DFT results

cubic BaSrAlTaO<sub>6</sub> in F-43m was studied in HSE06 (remark: doubtful: it includes the strain energy of another functional's geometry), where its formation energy referenced to the Fm-3m phases of Sr<sub>2</sub>AlTaO<sub>6</sub> and Ba<sub>2</sub>AlTaO<sub>6</sub> equals 7.266 meV/atom.